compound; space group; method; result
Ni(BF4)F; P4/n, No. 85; r2SCAN+U+rVV10; cell volume V (Z = 2) 148.0 Å³
Ta3Al3C5; P6_3/mmc, No. 194; PBEsol; "cell volume V (22 atoms) 243.0 Å³; volume per atom 11.05 Å³"
GaB3N3P; Cm, No. 8; vdW-DF-C09; cell volume V (Z = 2) 177.7 Å³
Sr; Fm-3m; PBEsol; cell volume V (4 atoms) 207.3 Å³
KYTe2; R-3m, No. 166; LDA; "cell volume V (hexagonal axes, Z = 3) 395.6 Å³; volume per atom 32.97 Å³"
BaNi12B6; R-3m, No. 166; r²SCAN; cell volume V (hexagonal axes, Z = 3) 592.8 Å³
LaNbO4; P-4m2, No. 115; PET-OMat-S (machine-learned potential); "cell volume V 77.45 Å³; number of formula units Z 1"
CuCoAl2O6; R3, No. 146; r2SCAN+U; cell volume V (hexagonal axes, 30 atoms) 263.1 Å³